According to HSE06 hybrid DFT, a (010)-oriented Cu₂CdSiSe₃Te surface in Cm (4.1 Å thin film) has a calculated energy band gap of 2.34 eV.